## Ti(0001) on a zircon-type YPO$_4$(100) substrate
r2SCAN+rVV10 results
remark: this method failed its lab check
work of interfacial separation per unit area: 1.50 J/m²
work of adhesion (lesser of the work of separation and twice the metal surface energy): 1.50 J/m²
contact angle: 112 deg

## LaY$_2$Te$_3$ (space group Immm)
r2SCAN+rVV10 results
atomic volume: 31 Å³/atom

## Ca2AlGeP (space group P21/m)
DFT (r2SCAN) results
mean Bader effective charge Q$_B$ of Ca: 1.42 e
mean Bader effective charge Q$_B$ of Al: 1.69 e
mean Bader effective charge Q$_B$ of Ge: -2.41 e
mean Bader effective charge Q$_B$ of P: -2.12 e

## C$_{12}$H$_{30}$N$_4$O$_4$ (space group P$\bar{1}$)
r2SCAN+rVV10 results
slope of E$_g$ versus pressure: 7.4 meV/GPa
calculated band gap volume deformation potential: -0.11 eV
calculated dE_g^dir/d ln V: -0.31 eV
bulk modulus B: 14.1 GPa

## La$_4$Ga$_6$O$_{15}$ (space group Ima2)
r2SCANh results
high-frequency dielectric constant ε$_∞$: 3.68
wavenumber of the lowest optical phonon at the Γ point: 42 1/cm
ω$_{max}$(Γ) with LO–TO splitting: 775 1/cm

## sodium tetrahydroxocuprate(II) (space group Pna2$_1$)
DFT (r2SCAN) results
spontaneous polarization P$_s$: 0.5 μC cm⁻²
barrier height for polarisation switching, upper bound: 12.4 meV per atom
polar well depth ΔE per atom (upper bound): 12.4 meV per atom
energy difference ΔE (non-polar reference minus polar structure): 12.4 meV per atom

## EuVSi$_2$O$_7$ (space group C2)
r2SCAN+U results
formation energy: -3.0 eV/atom

## Rb$_2$Sb$_4$S$_7$ (space group P$\bar{1}$)
hybrid DFT (HSE06) results
calculated direct gap E$_g$^dir: 2.77 eV
calculated band-gap energy (incl. SOC): 2.71 eV
calculated minimum direct band gap with spin-orbit coupling: 2.71 eV

## V$_{12}$GaSn$_3$ (space group Pmmm)
DFT (r2SCAN) results
largest sphere-integrated spin magnetisation: 1.42 Bohr magnetons
avg. spin splitting (VBM − 1 eV to VBM): 0.028 eV
average spin splitting within 1 eV above the conduction band minimum: 0.031 eV
largest transport spin polarization: 16 %

## SrTiO$_3$–PbSnO$_3$ heterointerface, pseudomorphic on BaTiO$_3$(001)
a dielectric-dependent hybrid + spin-orbit coupling results
remark: this method failed a lab check: barrier for electrons
conduction band discontinuity ΔE$_c$ (positive if higher in PbSnO$_3$): 0.00626 eV

## La$_2$RhPd$_3$Ge$_4$ (space group P$\bar{4}$m2)
DFT (r2SCAN) results
reflectance trough wavelength: 400 nm
dip reflectance: 34 %

## glassy Sn$_{0.45}$Zn$_{0.21}$Ga$_{0.2}$Zr$_{0.14}$O$_x$
r2SCAN+rVV10 results
remark: a learned potential made the glass
mass per unit volume: 6.080 g/cm³
elastic modulus: 131.341 GPa
mean cation coordination number: 5.467
mean bond length: 2.040 Å
energy of formation: -2.061 eV/atom

## iron(II) molybdate (space group C2)
hybrid DFT (HSE06) results
calculated direct gap E$_g$^dir: 1.49 eV

## silver dithionate (space group P2$_1$/c)
DFT (r2SCAN) results
bulk modulus B: 14.9 GPa

## Ag$_3$PdBr$_2$Cl$_6$ (space group C2/m)
hybrid DFT (HSE06) results
calculated band gap in one spin channel: 0.95 eV

## Na$_3$Se$_4$ (space group C2)
r2SCAN+rVV10 with the gap of HSE06, with independent particles results
film k at 193 nm: 1.08
film RI at 193 nm: 2.13

## Ba$_2$IrPd$_3$Sn$_4$ (space group P$\bar{4}$m2)
DFT (r2SCAN) results
atomic volume: 24 Å³/atom

## KTlGeO$_4$ (space group P2$_1$/m)
DFT (r2SCAN) results
energy above hull (E$_{hull}$): 66 meV per atom
crystal binding energy relative to isolated atoms: 4.05 eV/atom
crystal density: 5.53 g/cm³
E$_{form}$ (SOC): -1.440 eV/atom

## beta-silicon nitride (space group P6$_3$/m), Hf-vacancy pair (Hf$_{\mathrm{Si}}$–V$_{\mathrm{Si}}$)
DFT (r2SCAN) results
remark: the host may rearrange around Hf_Si–v_Si(-2); Hf_Si–v_Si can rearrange into a lower defect
metastable transition level ε(3-/2-) measured from the VBM: 2.18 eV

## rock-salt LaP (space group Fm-3m), (100) surface, ending in LaP over LaP
r2SCAN+rVV10 results
direction-averaged surface stress (tensile positive): 1.1 N/m

## Mo$_2$Si$_2$O$_7$ (space group C2/m), double counting: following, bands: r2scan, kelvin: 600
r2SCAN+DMFT at 600 K results
magnetic-ion PDOS normalized to the total DOS at the poorer DMFT gap edge (0 when the gap is absent or determined by a wide band): 85 %

## Zr$_4$ON$_3$ (space group Cmmm)
DFT (r2SCAN) results
4d-projected electron count per Zr site in the occupied bands: 2.5
DOS-weighted average of E − E$_F$ over occupied Zr 4d states: -4.19 eV
2p-projected electron count per O site in the occupied bands: 5.0
DOS-weighted average of E − E$_F$ over occupied O 2p states: -7.09 eV
2p-projected electron count per N site in the occupied bands: 4.1
DOS-weighted average of E − E$_F$ over occupied N 2p states: -5.63 eV

## AuSbSe (space group Pc)
hybrid DFT (HSE06) results
calculated direct gap E$_g$^dir: 0.75 eV
calculated band-gap energy (incl. SOC): 0.58 eV
calculated minimum direct band gap with spin-orbit coupling: 0.63 eV

## Au$_2$(Se$_2$O$_5$)(SeO$_3$)$_2$ (space group C2/c), Li interstitial
hybrid DFT (HSE06) results
remark: further charges may be stable
transition level ε(0/+) measured from the VBM: 2.10 eV
transition level ε(0/+) measured down from the CBM: 0.88 eV

## Rb$_4$Nb$_2$Si$_8$O$_{23}$ (space group P$\bar{1}$)
DFT (r2SCAN) results
energy above hull (E$_{hull}$): 0.0 meV per atom
crystal binding energy relative to isolated atoms: 6.12 eV/atom
crystal density: 3.40 g/cm³

## Co$_2$GaAl(110) surface (space group Fm$\bar{3}$m), outermost layer Co$_2$GaAl, subsurface Co$_2$GaAl
DFT (r2SCAN) results
change in distance of the outermost Ga atoms from the slab midplane on relaxation: 0.09 Å
change in distance of the outermost Al atoms from the slab midplane on relaxation: 0.05 Å
change in distance of the outermost Co atoms from the slab midplane on relaxation: -0.01 Å

## KRb3Li4Te4 (space group I4mm), -1.5% biaxial strain in the (001) plane
DFT (PBEsol) results
atomic volume: 30 Å³/atom

## InSnSe$_2$ (space group R$\bar{3}$m)
r2SCAN+rVV10 results
4p-projected electron count per Se site in the occupied bands: 4.5
DOS-weighted average of E − E$_F$ over occupied Se 4p states: -3.67 eV

## Rb3NI (space group P-1)
r2SCAN+rVV10 results
magnetic moment on the nitrogen atom: 0.20 Bohr magnetons

## RaGa$_2$As$_2$O$_7$ (space group R32)
DFT (r2SCAN) results
in-plane (ab) hole effective mass: 13 m_0
hole effective mass along c: 1.9 m_0

## B-type erbium monosilicate
hybrid DFT (HSE06) results
remark: 4f levels left out
calculated band gap: 6.5 eV

## cubic YMg(100) covered by tetragonal Sn(100)
r2SCAN+rVV10 results
interface separation energy: 2.33 J/m²
shortest film–substrate distance: 2.95 Å
Φ(Sn) − Φ(YMg): 1.04 eV